PBEsol+SOC predicts that Cu2PtMn (space group No. 123) (P = 10 GPa) has a density of states within about 0.2 eV of the Fermi level of 0.395 states/eV per atom, a largest spin moment on one atom of 3.711 μB and a largest orbital moment on one atom, in size of 0.040 μB. r2SCAN+U and HSE06 gives MnAl2Sb2P6O24 (space group No. 148) an electronic permittivity of 2.69, an ionic permittivity of 4.59, a refractive index of 1.64, a birefringence of 0.019, a reflectance below the gap of 0.059 and an electronic polarisability of 36.5 Å³ per formula unit. r2SCAN predicts that ULi2O4 (space group No. 62) has an elastic constant (C11) of 165 GPa, an elastic constant (C12) of 44.8 GPa, an elastic constant (C13) of 38.1 GPa, an elastic constant (C22) of 151 GPa, an elastic constant (C23) of 50.5 GPa and an elastic constant (C33) of 142 GPa. PET-OMat-S (machine-learned potential) gives CuIr2Zr (space group No. 123) a shear modulus (Hill average) of 96.95 GPa, a Young's modulus (Hill average) of 252.3 GPa, an elastic constant C11 of 301.9 GPa, an elastic constant C12 of 151.7 GPa, an elastic constant C13 of 171.1 GPa and an elastic constant C33 of 314.0 GPa. r2SCAN+U+rVV10 predicts that TlMoOI4 (space group C2) has a field gradient Vzz (Tl) of -3.63 ×10²¹ V/m², a field gradient's asymmetry (Tl) of 0.90, a field gradient Vzz (Mo) of -3.21 ×10²¹ V/m², a field gradient's asymmetry (Mo) of 0.89, a quadrupole coupling size (Mo) of 1.71 MHz and a highest NQR line (Mo) of 0.459 MHz. HSE12 gives ZnCd2MgTe4 (space group No. 25) a bulk modulus of 42 GPa. r2SCAN predicts that gamma-TeO2 (space group P212121) (at 300 K) has a cubic forces at classical thermal displacements percent of harmonic of 15, a four phonon percent of heat carrying phonons scattering of 11 and a tunnelling percent of conductivity of 8. r2SCAN gives the (001) surface plane of Mo2TiSb (space group No. 129) a work function of 4.34 eV. r2SCAN gives Al3Au2RhZr3 (space group No. 189) a states at Fermi level with spin-orbit coupling of 0.46 per eV per atom. r2SCAN gives La2Rh3IrSi4 (space group P-4m2) a states at the Fermi level per eV per atom of its element (La 5d) of 0.86, a states at the Fermi level per eV per atom of its element (La 4f) of 0.10, a states at the Fermi level per eV per atom of its element (Rh 4d) of 0.51, a states at the Fermi level per eV per atom of its element (Ir 5d) of 0.33 and a states at the Fermi level per eV per atom of its element (Si 3p) of 0.46. r2SCAN predicts that Nb2B3 (space group No. 63) (remark: without LO-TO splitting) has a top optical phonon of 784 cm⁻¹. r2SCAN predicts that Al3IrY10 (space group No. 194) has a resistivity times mean free path along worst axis of 67.0 ×10⁻¹⁶ Ω m². r2SCAN+SOC gives hole carriers in WSc6O12 (space group No. 148) a Seebeck coefficient at 600 K (doping 1e+18 per cm³) of 784 μV/K, a Seebeck coefficient at 600 K (doping 1e+19 per cm³) of 586 μV/K, a Seebeck coefficient at 600 K (doping 1e+20 per cm³) of 389 μV/K and a Seebeck coefficient at 600 K (doping 1e+21 per cm³) of 200 μV/K. r2SCAN predicts that Fe3Cr (space group No. 71) has a net moment of 1.36 μB per atom. r2SCAN+U predicts that RuNiAcO6 (space group No. 149) has an electrons per atom (filled shells, Ru 4d) of 5.5, a band centre from the valence band top (filled shells, Ru 4d) of -4.11 eV, an electrons per atom (filled shells, O 2p) of 4.7 and a band centre from the valence band top (filled shells, O 2p) of -3.11 eV. r2SCAN gives TiCs3F8 (space group No. 63) an effective density of valence states at 300 K of 7.8e+20 per cm³, a distance to the next valence band of its spin of 0.04 eV and a distance to the valence top of the other spin of 0.27 eV. GFN1-xTB (tight binding) gives B3AlP3As (space group No. 25) a volume of 14.3 Å³ per atom. r2SCAN with HSE06 band edges gives V_{S} in AlCuGeS4 (space group No. 82) (in the growth regime where the defect forms most readily) a formation energy with Fermi level in mid gap of 1.86 eV. HSE06 predicts that GeSi5 (space group P2/c) (+3% biaxial strain in the (001) plane) has a calculated band gap of 0.60 eV. HSE06 gives Ru2MgSb2 (space group No. 139) a calculated band gap of 0.00 eV. r2SCAN gives a disordered solid solution of (ScxIn1−x)2Si2O7 (x = 0.1) (space group No. 12) a mixing energy of 0.8 meV/atom, an interaction parameter of 0.051 eV per shared site, a density of 4.85 g/cm³ and a volume above Vegard's law of 0.0 %. r2SCAN gives In7Pt4Y3 (space group No. 12) a states at the Fermi level of 0.37 per eV per atom. r2SCAN+SOC predicts that Tl2Ga2AlAs5 (space group I-4m2) has an energy of formation of -0.26 eV per atom. r2SCAN+SOC predicts that sulphotsumoite (Bi3Te2S) (remark: The undoped crystal's own electrons and holes change the coefficient by 10 μV/K or more up to 10¹⁹ per cm³ at 300 K, up to 10²⁰ at 600 K and up to 10²⁰ at 900 K, and the second set's often at heavier doping and lower temperature too. Those values hang on the gap, and on giving electrons and holes the same relaxation time. r2SCAN usually makes a gap too narrow. HSE06 gives these bands a gap of 0.04 eV) has a undoped conductivity over relaxation time (a, 300 K) of 3.0 ×10¹⁸ per Ω m s, a undoped conductivity over relaxation time (a, 600 K) of 8.4 ×10¹⁸ per Ω m s and a undoped conductivity over relaxation time (a, 900 K) of 13 ×10¹⁸ per Ω m s. LDA (VWN) gives the (001) surface plane of HfYSb (space group No. 129) (8.1 Å slab) (remark: doubtful: it includes the strain energy of another functional's geometry) a surface energy of 0.95 J/m². r2SCAN+rVV10 gives the (0001) surface plane of Cr3GaZn2Te8 (space group No. 166) (terminated by half a layer of Ga, with Zn beneath) a work function of 5.00 eV. r2SCAN gives Y3P2Te (space group No. 164) a resistivity times mean free path along worst axis of 114 ×10⁻¹⁶ Ω m². r2SCAN+rVV10 gives CoLa2C (space group No. 71) a field gradient Vzz (C) of -2.75 ×10²¹ V/m². MS1 gives Sc_{Ta} (next to 3 S and 3 Se) in Mo2Ta2S5Se3 (space group No. 156) (substitution level 1/6) a density of states within about 0.4 eV of the Fermi level of 0.310 states/eV per atom. HSE06 predicts that NiYBaO4 (space group No. 107) has a calculated gap of one spin of 3.06 eV. vdW-DF2 gives BaGeO (space group No. 166) (cell parameters taken from BaGeF) a calculated band gap of 0.00 eV. r2SCAN gives Pd3MgSc2 (space group No. 164) a mean Bader charge (Sc) of 1.61 e, a mean Bader charge (Mg) of 1.56 e and a mean Bader charge (Pd) of -1.59 e.